Computed values

With DFT (PBEsol), we obtain for GeSiTi (P4/mmm) (on the lattice of WGeSi) a bulk resistivity × MFP, c direction of 10.32 10⁻¹⁶ Ω m².